First-principles data

LiCeSnBr<sub>6</sub> in P-31c, trigonal
functional: hybrid DFT (HSE06)
maximum absolute local magnetic moment on Ce (atomic-sphere integration): 0.99 μB

Pt<sub>2</sub>ZrIn in Fm-3m, cubic
functional: DFT (r2SCAN)
density of states at the Fermi energy: 0.52 per eV per atom

CdHg3Te4 in Amm2, +5.4% shear strain between [001] and [100]
functional: Stillinger-Weber (force field)
remark: without LO-TO splitting
highest optical phonon frequency at Γ: 192 cm⁻¹

La3Si4 in Cmcm
functional: DFT (r2SCAN)
ρλ along the worst axis: 53.8 ×10⁻¹⁶ Ω m²